Computed values

NbOIBr₂ in C2 by r2SCAN+D3(BJ) => cell volume V 566.8 Å³, number of formula units Z 4, volume per atom 28.34 Å³
In₆Ti in Fm3̄m by r2SCAN+D3(BJ)-ATM => cell volume V 666.2 Å³, number of atoms in the cell 28
TiMoN2 in P3m1 by DFT (PBEsol) => cell volume V (Z = 3) 115.3 Å³, volume per atom 9.612 Å³
Zr₂ScTlO₆ in Amm2 by DFT (PBEsol) => cell volume V 382.5 Å³, number of formula units Z 2
beta-NiZrH in Cmcm by r2SCAN+rVV10 => cell volume V (12 atoms) 136.0 Å³, volume per atom 11.33 Å³
WCa₃O₆ in R3̄ by r2SCAN+U => cell volume V (hexagonal axes) 832.8 Å³, number of atoms in the cell 60
SrPb2Te3 in P-3m1 by SOGGA => cell volume V 204.2 Å³, number of formula units Z 1
Fr2CuAgTiTe4 in C222 by HISS+SOC => cell volume V 644.9 Å³, number of formula units Z 2, volume per atom 35.83 Å³
C3H3N7O3 in P-1 by r2SCAN+rVV10 => cell volume V 333.1 Å³, number of atoms in the cell 32
Y₄P₂S₃ in P6̄m2 by DFT (PBEsol) => cell volume V 214.5 Å³, number of atoms in the cell 9
ordered CuIn₀.₅Al₀.₅STe in P1 by DFT (PBEsol) => cell volume V 186.8 Å³, number of atoms in the cell 8, volume per atom 23.34 Å³
TcOsO₆ in P4/mmm by RPBE => cell volume V (8 atoms) 108.4 Å³, volume per atom 13.55 Å³
InGaSeS in P-3m1 by rev-vdW-DF2 => cell volume V 207.6 Å³, number of formula units Z 2
WBeN₂ in P6₃/mmc by r2SCAN meta-GGA => cell volume V 66.80 Å³, number of atoms in the cell 8
zinc-blende SiGe in F-43m by DFT (PBE) => cell volume V 176.8 Å³, number of formula units Z 4, volume per atom 22.10 Å³
CsYIn2I6 in R3 by PET-OMat-S (machine-learned potential) => cell volume V (hexagonal axes) 1540 Å³, number of formula units Z 3